Calculated properties

We ran r2SCAN on Mg3Pt2Si4 (C2/m) and found that its shortest Pt–Si distance is 2.35 Å, its shortest Mg–Pt distance is 2.74 Å and its shortest Mg–Si distance is 2.80 Å.
When TaNiRh2 (P4/mmm) is calculated with r2SCAN, the shortest Ni–Rh distance is 2.67 Å and the shortest Ta–Rh distance is 2.67 Å.
We ran r2SCAN on SrS2 (strontium disulfide) (I4/mcm) and found that its nearest-neighbour S–S distance is 2.11 Å and its shortest Sr–S distance is 3.10 Å.
We ran r2SCAN on NaLi2AsS4 (I-42m) and found that its shortest As–S distance is 2.17 Å, its shortest Li–S distance is 2.44 Å and its shortest Na–S distance is 2.94 Å.
When Nb3Se5 (P1) is calculated with r2SCAN, the shortest Nb–Se distance is 2.48 Å.
We ran r2SCAN on Ba2Pd3Sn4Bi (P-4m2) and found that its shortest Pd–Sn distance is 2.66 Å, its shortest Sn–Bi distance is 2.97 Å and its shortest Ba–Sn distance is 3.61 Å.
When Mg2RhSi (P6_3/mmc) is calculated with r2SCAN, the shortest Rh–Si distance is 2.41 Å and the shortest Mg–Si distance is 2.81 Å.
When BaSrZnS3 (Pnma) is calculated with r²SCAN+rVV10, the shortest Zn–S distance is 2.32 Å, the shortest Sr–S distance is 3.04 Å and the shortest Ba–S distance is 3.09 Å.
When HfZrBiP (P63mc) is calculated with r2SCAN, the shortest Hf–P distance is 2.57 Å, the shortest Zr–P distance is 2.61 Å and the shortest Hf–Bi distance is 3.01 Å.
When Rb2CaMnCl6 (Fm-3m) is calculated with r²SCAN+U+rVV10, the shortest Mn–Cl distance is 2.51 Å, the shortest Ca–Cl distance is 2.67 Å and the shortest Rb–Cl distance is 3.66 Å.
When GeV4Se8 (Imm2) is calculated with r2SCAN, the shortest V–Se distance is 2.40 Å and the shortest Ge–Se distance is 2.45 Å.
We ran r²SCAN+U on Al4VO7 (Cmcm) and found that its shortest Al–O distance is 1.74 Å and its shortest V–O distance is 2.09 Å.
We ran r2SCAN on Ce5Mg8Ge8 (C2/m) and found that its nearest-neighbour Ge–Ge distance is 2.59 Å, its shortest Mg–Ge distance is 2.62 Å and its shortest Ce–Ge distance is 3.07 Å.
We ran r2SCAN on WCrP2 (Imm2) and found that its shortest Cr–P distance is 2.39 Å and its shortest W–P distance is 2.43 Å.
When Y10NiZn3 (P6_3/mmc) is calculated with r2SCAN, the shortest Y–Ni distance is 2.72 Å and the shortest Y–Zn distance is 3.05 Å.
We ran r2SCAN on Y2RuSi (Amm2) and found that its shortest Ru–Si distance is 2.43 Å, its shortest Y–Ru distance is 2.92 Å and its shortest Y–Si distance is 2.99 Å.
We ran r²SCAN+rVV10 on C14H2F10N2O2 (P2_1/c) and found that its shortest H–N distance is 1.02 Å, its shortest C–O distance is 1.22 Å, its shortest C–F distance is 1.32 Å and its nearest-neighbour C–C distance is 1.38 Å.
We ran r2SCAN on Ti3PdPtIn3 (P-6) and found that its shortest Ti–Pt distance is 2.70 Å, its shortest Ti–Pd distance is 2.74 Å and its shortest Pd–In distance is 2.86 Å.
When Rb3BiPu3S8 (R-3m) is calculated with r²SCAN+rVV10, the shortest Pu–S distance is 2.76 Å, the shortest Bi–S distance is 2.82 Å and the shortest Rb–S distance is 3.32 Å.
We ran r2SCAN on SrY2Si6 (P6/mmm) and found that its nearest-neighbour Si–Si distance is 2.31 Å, its shortest Y–Si distance is 3.14 Å and its shortest Sr–Si distance is 3.17 Å.
When ScZrRuZn (F-43m) is calculated with r2SCAN, the shortest Sc–Ru distance is 2.84 Å, the shortest Sc–Zn distance is 2.84 Å and the shortest Zr–Ru distance is 2.84 Å.
When Nb6PtC4 (Cmcm) is calculated with r2SCAN, the shortest Nb–C distance is 2.11 Å and the shortest Nb–Pt distance is 2.65 Å.
When CsNpPuO6 (C2/m) is calculated with r²SCAN+U, the shortest Np–O distance is 1.96 Å, the shortest Pu–O distance is 2.08 Å and the shortest Cs–O distance is 3.35 Å.
We ran r²SCAN+U on Li3NiFe3O8 (R-3m) and found that its shortest Ni–O distance is 1.88 Å, its shortest Fe–O distance is 2.02 Å and its shortest Li–O distance is 2.12 Å.
We ran r²SCAN+rVV10 on Rb2SnSb (Pbcm) and found that its shortest Sn–Sb distance is 2.95 Å and its shortest Rb–Sb distance is 3.64 Å.
When Cs3Pr2SmSe6 (C2/m) is calculated with r²SCAN+rVV10, the shortest Sm–Se distance is 2.95 Å, the shortest Pr–Se distance is 3.00 Å and the shortest Cs–Se distance is 3.58 Å.
When LaY6Se8 (Fm-3m) is calculated with r²SCAN+rVV10, the shortest Y–Se distance is 2.87 Å and the shortest La–Se distance is 3.01 Å.
We ran r2SCAN on WPd6Zn (P4/mmm) and found that its nearest-neighbour Pd–Pd distance is 2.71 Å, its shortest W–Pd distance is 2.71 Å and its shortest Pd–Zn distance is 2.75 Å.
When Chevrel-phase TlMo6S8 is calculated with r2SCAN, the shortest Mo–S distance is 2.38 Å and the shortest Tl–S distance is 2.91 Å.
We ran r2SCAN on CuZnSeS (R3m) and found that its shortest Cu–S distance is 2.28 Å, its shortest Zn–S distance is 2.30 Å and its shortest Zn–Se distance is 2.40 Å.
When HfRhCuGa (F-43m) is calculated with r2SCAN, the shortest Cu–Ga distance is 2.70 Å and the shortest Hf–Rh distance is 2.70 Å.
We ran r²SCAN+rVV10 on C9H12ClCuN5O6 (P-1) and found that its shortest O–H distance is 0.97 Å, its shortest C–H distance is 1.08 Å, its shortest O–N distance is 1.24 Å, its shortest C–N distance is 1.28 Å, its nearest-neighbour C–C distance is 1.38 Å and its shortest C–Cl distance is 1.74 Å.